Computed values

Crystal, Symmetry, System, Functional, Theoretical band gap [eV]
tetragonal AuCoSr2N, P4/mmm, -, GGA-PBEsol, 0.00
Bi1.917Ru0.083Te3, R-3m, random alloy, HSE06, 0.63